Simulation summary

crystal	space group	method	conventional cell volume [Å³]	number of atoms in the cell	volume per atom [Å³]
triclinic OsScLaKO6	P1	r2SCAN	127.3	10	12.73